First-principles data

compound & symmetry & functional & spin magnetization μ₀M [T] \\
\hline
Fe₆CoNi & R-3m, #166 & r²SCAN+SOC & 2.41 \\
Sc₆Fe₂Ga & Immm, #71 & r²SCAN+SOC & 0.13 \\
NbVO4 & I41/a & r²SCAN+SOC & 0.38 \\
FePd₂Pt & P2₁/m, #11 & r²SCAN+SOC & 0.89 \\
CoNi₄Rh₄ & I4/mmm, #139 & r²SCAN+SOC & 0.91 \\
Fe₆GeB₂ & Immm, #71 & r²SCAN+SOC & 1.78 \\
Ni₄Pd₃Pt₂ & C2/m, #12 & r²SCAN+SOC & 0.54 \\
FePd2Au & R3m & r²SCAN+SOC & 0.72 \\
Na₄MnIn₃Se₈ & R-3m, #166 & r²SCAN+SOC & 0.12 \\
Pd₅Zn & Cmmm, #65 & r²SCAN+SOC & 0.06 \\
V₂FeGe & P2₁/m, #11 & r²SCAN+SOC & 0.49 \\
LaNi₄Cu & Cmmm, #65 & r²SCAN+SOC & 0.08 \\